First-principles data

Compound; Symmetry; Method; Remark; Magnetic moment [μB per formula unit]
TiAg6Al; Pmm2; vdW-DF-C09; -; 0.43
CrPt₆Mn; P4/mmm; DFT (PBEsol); other calculations of this phase find no net moment; 6.74
K₃ThF₇; Cm; r2SCAN meta-GGA; -; 0.00
(H₃O)HSO₄; P1; r2SCANh; -; 0.00
Hf3InC; Pm-3m; r2SCAN meta-GGA; -; 0.00
Mn2IrO6; P42/mnm; r2SCAN+U; -; 5.00
Rh₂Ni₃; Immm; optB88-vdW; -; 2.11
Ag₂MnGeS₄; I-4; r2SCAN meta-GGA; -; 0.00
Ag₇AuF₄; P3m1; r2SCAN meta-GGA; -; 0.00
CuP₂MoSe₆; C2; B3PW91; another spin order may be lower; 3.0
Ru₃Ir; P6₃/mmc; r2SCAN meta-GGA; -; 0.00
Ca₃La₂N₄; Pnnm; r2SCAN meta-GGA; -; 0.00
Ir10Au22Be15; I4/mmm; r2SCAN meta-GGA; -; 0.00
K₂SrTa₂O₇; I4/mmm; r2SCAN meta-GGA; -; 0.00
Mn₂SbP₂; P6₃/mmc; rev-vdW-DF2; another spin order may be lower; 3.94
Pr₇UN₈; Fm-3m; r2SCAN+rVV10; 4f moments left out; 1.25
Ti₅Sn₃O; P6₃/mcm; r2SCAN meta-GGA; -; 0.00
Ca₃Mn₂O₅; Immm; HSE06 hybrid DFT; another spin order may be lower; 6.82
MnPdP; P4/nmm; optB88-vdW; -; 1.89
FeSe; P63mc; DFT-LDA; another spin order may be lower; 1.28
lacunar spinel GaNb₄S₈; -; r2SCAN meta-GGA; -; 0.00
In₂TeSe₅; P2₁2₁2; r2SCAN+rVV10; -; 0.00
ZnZrNI3; Pmmn; r2SCAN+rVV10; -; 0.00
LiYPt₂P₂; P-3m1; r2SCAN meta-GGA; -; 0.00